Simulation summary

formula, space group, case, method, remark, result
Mn23B6, Fm-3m, -, r2SCAN, -, shear modulus G 99 GPa; E-modulus 225 GPa
FrRbS2, Imm2, -, r2SCAN+rVV10, -, effective mass of electrons along the crystallographic b axis 0.59 m_0; electron effective mass m_e* along the a direction 0.62 m_0; c-axis electron effective mass 0.66 m_0
CuMgF5, C2/c, -, r2SCAN, -, elastic modulus c11 203 GPa; elastic modulus c12 22.1 GPa; elastic modulus c13 68.3 GPa; elastic modulus c22 176 GPa; elastic modulus c23 49.1 GPa; elastic modulus c33 161 GPa
CaAgAs(11-20) slab, P-62m, terminated by half a plane of Ca over Ag, r2SCAN, -, work function Φ 3.15 eV
LaV3O9, P21/m, -, r2SCAN, -, static relative permittivity 13.9
K2ZrSnTe4, P2/m, -, r2SCAN+rVV10, -, potassium 3p occupation number per atom 6.0; occupied K 3p band center relative to the Fermi level -14.84 eV; zirconium 4d occupation number per atom 2.7; occupied Zr 4d band center relative to the Fermi level -2.96 eV; tin 5s occupation number per atom 1.9; occupied Sn 5s band center relative to the Fermi level -6.06 eV
CsLiNpTe3, Cmcm, -, r2SCAN+rVV10, -, cohesive energy 3.72 eV per atom; calculated density 5.88 g cm⁻³; E_form (SOC) -1.244 eV per atom
Na2Te2O5, C2/c, "Te antisite on the Na site, Wyckoff site 8f, x = 0.17, y = 0.01, z = 0.71", r2SCAN with HSE06 band edges, further charges may be stable, (3+/1+) transition level above the valence band 1.48 eV; (3+/1+) transition level below the conduction band 2.61 eV; (1+/1−) transition level above the valence band 2.29 eV; (1+/1−) transition level below the conduction band 1.80 eV
NbIr, P4/mmm, -, r2SCAN, -, "lightness in the CIE L*a*b* color space 80; CIELAB a* (+ red, − green) -2; CIELAB yellow-blue coordinate b* -4; C* 5"
In2V2O7, Cm, -, r2SCAN+U and HSE06, -, ion-clamped dielectric constant 5.41; ionic part of the relative permittivity 21.6; RI 2.33; birefringence magnitude 0.495; sub-gap reflectivity R 0.159; electronic contribution to the polarizability 20.8 Å³ per formula unit
face-centered cubic Pt (100) deposited on cubic Bi4Si3O12 (100), -, -, r2SCAN+rVV10, this method failed a lab check: work of separation, work of separation 1.52 J m-2
YMnO3, P63cm, -, revPBE, -, formation energy -2.54 eV per atom
LaGaAl, P-6m2, -, r2SCAN, -, lanthanum 5d occupation number per atom 2.0; occupied La 5d band center relative to the Fermi level -1.57 eV; lanthanum 4f occupation number per atom 0.1; occupied La 4f band center relative to the Fermi level -1.38 eV; gallium 4s occupation number per atom 1.0; occupied Ga 4s band center relative to the Fermi level -6.61 eV
m-HfO2, -, complex formed by Lu at the Hf position and La at the Hf position, HSE06, the host may rearrange around La_Hf–Lu_Hf(+2), magnetic moment (q = +2) 2 μB
Zn2Al5, C2/c, -, r2SCAN, -, formation energy 0.08 eV per atom
Cu2CdSnTe3Se, Cm, -, r2SCAN+rVV10, -, B/G 2.64; speed of longitudinal sound waves 3.68 km s⁻¹; speed of sound (transverse waves) 1.85 km s⁻¹; average elastic wave velocity v_m 2.07 km s⁻¹; characteristic Debye temperature Θ 202 K; minimum lattice contribution to the thermal conductivity 0.44 W m⁻¹ K⁻¹
CuZn2Al6, P-62m, -, HISS, -, computed band gap 0.00 eV
4H-SiC, -, -, r2SCAN, -, silicon 3p occupation number per atom 2.0; carbon 2p occupation number per atom 3.8; centre of gravity of the occupied C 2p states with respect to the top of the valence band -3.68 eV
TiCoP, Pnma, "neutral P vacancy, in the phosphorus-rich limit", r2SCAN, -, formation energy 5.02 eV
MgBePb2As4, I-4, -, PBEsol, -, lowest zone-center optical phonon frequency (negative if imaginary) 46.54 cm^-1
Y2PdAl6Si4, R-3m, -, r2SCAN, -, shear modulus G 52.0 GPa; E-modulus 131 GPa; lateral contraction ratio ν 0.26; calculated density 3.67 g cm⁻³; bulk modulus of elasticity 89.9 GPa; universal anisotropy 0.25
Sr10Ge6F, I-42m, -, r2SCAN, -, "resistivity × MFP, worst axis 264 ×10⁻¹⁶ Ω m²; current spin polarization -32 %"
Bi4TeS5, C2/m, -, HSE06 with spin–orbit coupling, -, Seebeck coefficient S of the undoped material at room temperature along the principal axis of lowest conductivity 685 uV/K; Seebeck coefficient S of the undoped material at 600 K along the principal axis of lowest conductivity 452 uV/K; Seebeck coefficient S of the undoped material at 900 K along the principal axis of lowest conductivity 365 uV/K
RbThTe2Cl, P21/m, -, r2SCAN+rVV10, -, E_hull 29 meV/atom; cohesive energy 4.45 eV per atom; calculated density 5.03 g cm⁻³; E_form (SOC) -1.744 eV per atom